DFT results

Within GGA-PBEsol, Al4 Ge2 La1 Pd1 (No. 166) (remark: without LO-TO splitting) is found to have a highest optical phonon frequency at Γ of 295 cm^-1. Within r²SCAN+U+rVV10, Cl3 Cs1 V1 (No. 194) (remark: without LO-TO splitting) is found to have a highest optical phonon frequency at Γ of 311 cm^-1.